L12 Ti3Al by r²SCAN -> density 4.27 g/cm³, energy above competing phases 28 meV/atom, states at Fermi level 0.95 per eV per atom [measured: Ti3Al (P63/mmc): density 4.2 g/cm³]
KCuZnTe2 in I-4m2 by r²SCAN -> density 5.15 g/cm³, energy above competing phases 36 meV/atom, cohesive energy 2.78 eV/atom [measured: KCuZnTe2 (tetragonal, I4/mmm): density 5.172 g/cm³ (X-ray density)]